We ran r2SCAN on La6CoRuIn2 (Fm-3m) and found that its hull distance is 59 meV atom⁻¹, its cohesive energy (E<sub>coh</sub>) is 4.30 eV per atom, its DOS at the Fermi level is 0.91 per eV per atom, its γ<sub>bare</sub> is 21.6 mJ/(mol K²) and its density is 6.53 g/cm³.